Simulation summary

- Cu2HgSiSe4 (space group I-42m): r²SCAN unit cell volume 360.3 Å³, number of formula units Z 2
- AgCu3Sn3 (space group I4mm): HSE12s unit cell volume (Z = 2) 267.9 Å³
- hydrophilite (CaCl2): PBEsol+D3 unit cell volume (6 atoms) 157.7 Å³
- PtSeS (space group P21/m): r2SCAN+rVV10 unit cell volume 120.6 Å³, number of atoms in the cell 6